r2SCAN run on La2PtO4 (lanthanum platinum oxide) (Cmce, #64), temperature: 300 K finished: median speed of the phonons responsible for heat conduction along the hardest heat-flow direction = 2.4 km s⁻¹, median relaxation time τ of the heat carriers in the most thermally resistive direction = 11 ps